Computed values

## Ba$_3$Hf$_2$Nb$_2$O$_{12}$ (space group Pn$\bar{3}$m, No. 224)
DFT-HSE06 results
mean atomic volume: 14 Å³ per atom

## Sc$_3$Pd$_2$Zn (space group P4/mmm, No. 123)
DFT-r2SCAN results
principal EFG component V$_{zz}$ at the Pd site: -2.31 ×10²¹ V/m²
EFG asymmetry (Pd): 0.00
Pd NQCC (absolute value): 36.9 MHz
highest NQR transition frequency for Pd: 11.1 MHz
principal EFG component V$_{zz}$ at the Zn site: 1.58 ×10²¹ V/m²
EFG asymmetry (Zn): 0.00